DFT results

formula  symmetry  method  theoretical onset above band gap [eV]  onset of direct absorption at 10 per μm [eV]  direct absorption at 589 nm [per μm]  efficiency of an ideal solar cell 0.5 μm thick by direct absorption [%]
Li7MnN4  P42/nmc  r2SCAN shifted to the HSE06 gap  0.24  2.74  0.00  9.3